Task: estimate the r²SCAN+rVV10 result for I2Se2Ta (C2/m, #12).
Answer: V/N 30.1 Å³/atom

Task: estimate the PBEsol result for Hf3Pd2Zr (P4mm, #99).
Answer: V/N 19.0 Å³/atom